* KCaVO4 in P21/c, temperature: 300: Boltzmann equation in r2SCAN (remark: relaxed again to a c axis 11% shorter than its try's) average lattice thermal conductivity at room temperature (r2SCAN) 0.90 W/mK, worst-direction phonon thermal conductivity k_ph at room temperature (Boltzmann transport, r2SCAN) 0.73 W/mK, anisotropy factor κ_lat(max)/κ_lat(min) at room temperature from the BTE with the r2SCAN meta-GGA 1.53, average phonon broadening relative to mode frequency at room temperature from the BTE with the r2SCAN functional 6.56 %, Wigner coherence term as a fraction of the total lattice thermal conductivity at room temperature (r2SCAN, Boltzmann transport) 43.19 %